Computed values

DFT (r2SCAN) gives BaNi4P2 (R-3m, No. 166) a real part of the relative permittivity at 633 nm of -3.1 and an optical dielectric constant (imaginary part, 633 nm) of 12.

DFT (r2SCAN) predicts that ZrTi2C3 (P-3m1, No. 164) has a real part of the relative permittivity at 633 nm of 5.0 and an optical dielectric constant (imaginary part, 633 nm) of 16.

DFT (r2SCAN) predicts that Sr2InSn (P4/mmm) has a real part of the relative permittivity at 633 nm of -8.4 and an optical dielectric constant (imaginary part, 633 nm) of 8.3.

r²SCAN+rVV10 predicts that InGa2Te4 (P-42m, No. 111) has a real part of the relative permittivity at 633 nm of 9.7 and an optical dielectric constant (imaginary part, 633 nm) of 2.1.

DFT (r2SCAN) predicts that Ba2CuIO6 (I4/mmm) has a real part of the relative permittivity at 633 nm of 2.9 and an optical dielectric constant (imaginary part, 633 nm) of 4.6.

DFT (r2SCAN) predicts that Ba3Ir2Ga4 (C2/m) has a real part of the relative permittivity at 633 nm of 0.64 and an optical dielectric constant (imaginary part, 633 nm) of 14.

DFT (r2SCAN) predicts that Sc6GaTe3S2 (C2/m, No. 12) has a real part of the relative permittivity at 633 nm of 0.73 and an optical dielectric constant (imaginary part, 633 nm) of 11.

DFT (r2SCAN) gives Sc2NiIr (P4/mmm, No. 123) a real part of the relative permittivity at 633 nm of -4.0 and an optical dielectric constant (imaginary part, 633 nm) of 9.2.

DFT (r2SCAN) predicts that NdS (Fm-3m) has a real part of the relative permittivity at 633 nm of -6.7 and an optical dielectric constant (imaginary part, 633 nm) of 1.3.

r²SCAN+rVV10 gives Ag3PdBr6Cl2 (C2/m) a real part of the relative permittivity at 633 nm of 0.64 and an optical dielectric constant (imaginary part, 633 nm) of 4.9.

DFT (r2SCAN) predicts that Hf6RhIr5 (C2/m, No. 12) has a real part of the relative permittivity at 633 nm of 6.5 and an optical dielectric constant (imaginary part, 633 nm) of 21.

DFT (r2SCAN) gives Ca6Au5Ge (Cmmm, No. 65) a real part of the relative permittivity at 633 nm of -9.3 and an optical dielectric constant (imaginary part, 633 nm) of 6.4.

DFT (r2SCAN) predicts that La2Pt6Si (C2/m, No. 12) has a real part of the relative permittivity at 633 nm of -1.6 and an optical dielectric constant (imaginary part, 633 nm) of 26.

DFT (r2SCAN) gives VNi2PdPt (P2_1/m, No. 11) a real part of the relative permittivity at 633 nm of -10 and an optical dielectric constant (imaginary part, 633 nm) of 42.

DFT (r2SCAN) predicts that Ru2SbTe3 (Pm) has a real part of the relative permittivity at 633 nm of 18 and an optical dielectric constant (imaginary part, 633 nm) of 15.

r²SCAN+rVV10 predicts that NiTeSe (Cm, No. 8) has a real part of the relative permittivity at 633 nm of -4.9 and an optical dielectric constant (imaginary part, 633 nm) of 22.

DFT (r2SCAN) predicts that half-Heusler LiInGe (F-43m) has a real part of the relative permittivity at 633 nm of 14 and an optical dielectric constant (imaginary part, 633 nm) of 18.

DFT (r2SCAN) predicts that YAuGa (P-6m2, No. 187) has a real part of the relative permittivity at 633 nm of 2.7 and an optical dielectric constant (imaginary part, 633 nm) of 17.

DFT (r2SCAN) gives NbPt5 (Cmmm, No. 65) a real part of the relative permittivity at 633 nm of 3.5 and an optical dielectric constant (imaginary part, 633 nm) of 38.

DFT (r2SCAN) predicts that Sr3AgAl4 (Pmmn, No. 59) has a real part of the relative permittivity at 633 nm of -1.8 and an optical dielectric constant (imaginary part, 633 nm) of 20.

r²SCAN+rVV10 predicts that Sc3Bi2Sb (Immm, No. 71) has a real part of the relative permittivity at 633 nm of 8.8 and an optical dielectric constant (imaginary part, 633 nm) of 17.

DFT (r2SCAN) gives Nb5Pt4Au (P4/mmm) a real part of the relative permittivity at 633 nm of -9.3 and an optical dielectric constant (imaginary part, 633 nm) of 29.

DFT (r2SCAN) gives ordered Ta0.0625Nb0.9375 (Cmmm, No. 65) a real part of the relative permittivity at 633 nm of -1.8 and an optical dielectric constant (imaginary part, 633 nm) of 17.

DFT (r2SCAN) gives ZrNi4Al8 (I4/mmm) a real part of the relative permittivity at 633 nm of -1.8 and an optical dielectric constant (imaginary part, 633 nm) of 18.